Q: What does r2SCAN with spin-orbit coupling give for ScInSb2B3N3Te6 (space group P3)?
A: The spin splitting at the valence edge in r2SCAN is 77 meV, the spin splitting at the conduction edge in r2SCAN is 279 meV, the linear coefficient of the conduction edge's spin splitting in r2SCAN is 1.67 eV Å, the share of Rashba's pattern in the conduction edge's spins in r2SCAN is 100 % and the share of the conduction edge's spins on one axis in r2SCAN is 50 %.